Calculated properties

LaYMo2B2N2 (P4mm) | DFT-LDA | unit-cell volume (Z = 1) 106.7 Å³
InAl5N5Sb (#8) | r2SCAN meta-GGA | conventional cell volume (24 atoms) 344.7 Å³